r2SCAN run on Na2W2O7 (Cmc21) finished: unit cell volume (44 atoms) = 552.6 Å³
r2SCAN run on Ga3Al2P4Sb (R3m) finished: unit cell volume (hexagonal axes, 30 atoms) = 657.2 Å³